r2SCAN with HSE06 band edges predicts that interstitial As in α-BaZn2As2 in Pnma has a ZPL (h⁺ capture at q = 0) of 0.48 eV and a reorganization energy for hole capture by the q = 0 defect of 0.37 eV.
DFT (r2SCAN) gives Cu3Au-type TiIr3 a Vzz at the Ti nucleus of 0.00 ×10²¹ V/m².
r2SCAN+rVV10 predicts that orthorhombic Ba3NbP3O in Pnma, orthorhombic has a Ba root mean square displacement (1D RMSD) at 0 K of 0.041 Å, a Nb root mean square displacement (1D RMSD) at 0 K of 0.037 Å, a P root mean square displacement (1D RMSD) at 0 K of 0.056 Å and an O root mean square displacement (1D RMSD) at 0 K of 0.059 Å.
DFT (r2SCAN) gives tetragonal ZrZnSb2 in P4/mmm, tetragonal a width of the hyperbolic frequency range of 0.00 eV and an average interband ε₂ between 800 and 2500 nm of 39.
DFT (r2SCAN) predicts that monoclinic Sr2Au6InAl in C2/m, monoclinic has an ε2 at 3 eV excluding the intraband (Drude) term of 5.1 and an ε2 at 5 eV excluding the intraband (Drude) term of 4.4.
DFT (r2SCAN) gives orthorhombic LaPd6Au6 in Immm, orthorhombic a gold 5d occupation number per atom of 9.7 and an occupied Au 5d band center relative to the Fermi level of -4.09 eV.
DFT (r2SCAN) gives MnScO3 in Cm a cell volume per atom of 11 Å^3/atom.
DFT (r2SCAN) gives monoclinic AuAsP2O8 in C2/m, monoclinic a Vzz at the As nucleus of -2.57 ×10²¹ V/m², a η of the EFG at As of 0.39, a magnitude of the As quadrupole coupling constant of 19.3 MHz, a highest nuclear quadrupole resonance frequency of arsenic of 9.89 MHz, a Vzz at the P nucleus of -4.21 ×10²¹ V/m² and a η of the EFG at P of 0.33.